DFT results

[DFT-r2SCAN] ScSb₃S₆ (Cmc2₁): computed VBM–CBM gap = 1.63 eV